First-principles data

r2SCAN run on P12 Ru4 Th1 (space group Im-3), (1 1 0)-oriented surface, terminated by a half-occupied layer of P, with Ru₂P₂ beneath finished: work function = 4.79 eV
r²SCAN+rVV10 with HSE06 band edges run on As2 K4 Zn1 (space group R-3m), As on the Zn site finished: transition level above valence band (+1/0) = 0.38 eV, transition level below conduction band (+1/0) = 1.05 eV
r²SCAN+U run on Cs2 Mn1 O4 Sn1 (space group I-4) finished: distance to the next valence band of its spin = 0.34 eV
r2SCAN run on Ge2 N2 O1 (space group Cmc2₁) finished: mean electron effective mass = 0.32 m_e
r²SCAN+rVV10 run on At3 Ba4 P1 (space group Cmmm) finished: resistivity times mean free path along worst axis = 41.7 ×10⁻¹⁶ Ω m²
PBE0 run on monoclinic HfO2 (space group P21/c), F on O's site next to Nb on Hf's site (remark: some electrons of F_O–Nb_Hf(-3) may be the host's own) finished: transition level above valence band (0/-3) = 5.97 eV
HSE06 run on hafnium pyroarsenate (space group P2₁/c), Si-for-As substitution, reduced coordinates (0.28, 0.69, 0.57), position 4e (remark: further charges may be stable) finished: transition level above valence band (0/-1) = 1.33 eV, transition level below conduction band (0/-1) = 4.92 eV
r²SCAN+rVV10 run on Bi2 La1 Y2 (space group P4/mbm) finished: states at Fermi level with spin-orbit coupling = 0.39 per eV per atom
r²SCAN+rVV10 run on Al2 Se2 Te2 Zn1 (space group C2) finished: highest phonon frequency = 380 cm-1, highest longitudinal phonon frequency at gamma = 375 cm-1, mean phonon frequency = 177 cm-1, Debye temperature of the mean phonon frequency = 340 K, widest phonon gap = 94 cm-1, zero point energy = 33.0 meV/atom
r2SCAN run on Ag3 Sc3 Se8 Ti1 (space group R-3m) finished: hole Frohlich coupling = 1.07, hole polaron binding = 25 meV, hole polaron mass = 0.42 m_e, mean longitudinal polar phonon = 24 meV
PBEsol run on Au5 Fe2 Si1 (space group Pbam) (remark: not the ground state) finished: net magnetic moment = 0.73 μB/atom
r²SCAN+rVV10 run on Cu1 S2 Sr1 Te1 Y1 (space group Cmcm) finished: electron density of states mass = 1.0 m_e, effective density of conduction states at 300 K = 2.6e+19 per cm³, distance to the next conduction band = 0.31 eV, hole mass = 0.54 m_e, hole density of states mass = 1.8 m_e, effective density of valence states at 300 K = 6.3e+19 per cm³
PBEsol+DMFT run on Co3 Fe1 N1 (space group Pm-3m), under uniaxial strain of -1.2% in the [110] direction finished: computed band gap = 0.00 eV
r2SCAN run on Mg2 N1 Sc6 (space group Fm-3m) finished: interband ε2 (0.5 eV) = 56, interband ε2 (0.75 eV) = 51, interband ε2 (1 eV) = 40, interband ε2 (1.25 eV) = 26, interband ε2 (1.5 eV) = 19, interband ε2 (2 eV) = 13
r2SCAN run on barium thiocyanate (space group C2/c) finished: bulk over shear modulus = 1.94, longitudinal sound speed = 3.43 km/s, transverse sound speed = 1.89 km/s, mean sound speed = 2.11 km/s, Debye temperature = 225 K, minimum lattice thermal conductivity = 0.51 W/(m K)
r2SCAN run on ordered Sr₀.₂₅Ca₀.₇₅S (space group P4/mmm) finished: electron density of states mass = 1.0 m_e, effective density of conduction states at 300 K = 2.6e+19 per cm³, distance to the next conduction band = 0.00 eV, hole mass = 0.90 m_e, hole density of states mass = 1.7 m_e, effective density of valence states at 300 K = 5.4e+19 per cm³
r2SCAN run on CrCoB3 (space group Cmcm) finished: states at the Fermi level = 0.36 per eV per atom
PBEsol run on Ca1 Ge2 Ni2 (space group I4/mmm), (1 0 2)-oriented surface, NM calculation finished: work function = 3.69 eV
r²SCAN+rVV10 run on Ca3 La1 Te4 (space group Cmmm) finished: field gradient Vzz (La) = -0.54 ×10²¹ V/m², field gradient's asymmetry (La) = 0.81, quadrupole coupling size (La) = 2.70 MHz, highest NQR line (La) = 0.538 MHz
r²SCAN+rVV10 run on Be1 Te2 Zn1 (space group Pmn2₁) finished: mean Bader basin volume (Zn) = 16.4 Å³, mean Bader basin volume (Be) = 3.1 Å³, mean Bader basin volume (Te) = 40.5 Å³
r²SCAN+rVV10 run on Ag3 Li1 O6 Si2 (space group Pca2₁) finished: density = 5.45 g/cm³, energy above competing phases = 27 meV/atom, cohesive energy = 5.03 eV/atom
r2SCAN run on Al2MoO6 (space group P42/mnm) finished: volume = 9.6 Å³/atom
r²SCAN+rVV10 shifted to the HSE06 gap run on C₁₂H₁₂N₂O₂S₂ (space group P-1) finished: onset of direct absorption at 1 per μm = 4.13 eV, computed onset above band gap = 0.00 eV, onset of direct absorption at 10 per μm = 4.13 eV, direct absorption at 589 nm = 0.00 per μm, efficiency of an ideal solar cell 0.5 μm thick by direct absorption = 0.0 %
r²SCAN+D4 run on PbFCl-type NdSeF finished: shear modulus = 50 GPa, Young's modulus = 128 GPa
r2SCAN run on C4 Mo1 Ti3 (space group R-3m) finished: density = 5.88 g/cm³, energy above competing phases = 62 meV/atom, cohesive energy = 7.02 eV/atom, states at Fermi level = 0.24 per eV per atom
r²SCAN+rVV10 run on C₂₀H₁₄Cl₂ (space group P2₁/c) finished: electron mass (along b) = 2.3 m_e, electron mass (along c) = 2.7 m_e, electron mass (normal to the bc plane) = 9.9 m_e
r2SCAN run on Ba2 C1 I2 N2 (space group C2/m), (0 0 1)-oriented surface finished: surface energy = 0.10 J/m2
HSE06 run on orthorhombic tridymite (silicon dioxide) (space group C222₁), under uniaxial strain of +0.8% in the [100] direction finished: longest distance from Si to its first shell of neighbours = 1.610 Å, mean transverse strain = 0.171 %
r2SCAN run on Hf1 S5 Sr2 Zn1 (space group Cmc2₁), (1 0 0)-oriented surface, terminated by a half-occupied layer of Hf1 S5 Sr2 Zn1, with Hf1 S5 Sr2 Zn1 beneath, from the bulk band edges finished: surface ionization energy = 5.17 eV
r²SCAN+rVV10 run on H2 Si1 (space group P2₁/m) finished: nearest neighbours (Si–H) = 1.49 Å
r²SCAN+U run on Fe2 Lu1 O4 (space group C2/m) finished: shear modulus = 63.1 GPa, Young's modulus = 168 GPa, Poisson ratio = 0.33, density = 6.76 g/cm³, hydrostatic bulk modulus = 167 GPa, universal anisotropy index = 0.18; vs experimental value: bulk modulus 132 GPa (M1 monoclinic C2/m, powder, 298 K, B0' fixed at 4, synchrotron XRD)
HSE06 run on Bi1 Ca1 O6 Sc2 (space group R3) finished: computed band gap = 1.29 eV